Calculated properties

## Li2ThCl6 (P-31m), gap: HSE06, wavelength: 589, thickness: 500
an independent-particle absorption spectrum (r2SCAN+rVV10, shifted to HSE06's gap) results
theoretical offset of the absorption edge above Eg: 0.03 eV
polarization anisotropy of the absorption onset: 0.08 eV
abs. coeff. (589 nm): 0.00 per μm
theoretical maximum solar cell efficiency for a film 500 nm thick: 0.0 %
n(589 nm): 1.80
optical anisotropy Δn (589 nm): 0.002

## N₃RbTi₂ (P-3m1, No. 164), gap: HSE06, wavelength: 589, thickness: 500
an independent-particle absorption spectrum (r2SCAN, shifted to HSE06's gap) results
theoretical offset of the absorption edge above Eg: 0.63 eV
polarization anisotropy of the absorption onset: 0.22 eV
abs. coeff. (589 nm): 0.00 per μm
theoretical maximum solar cell efficiency for a film 500 nm thick: 9.7 %
n(589 nm): 3.40
optical anisotropy Δn (589 nm): 0.862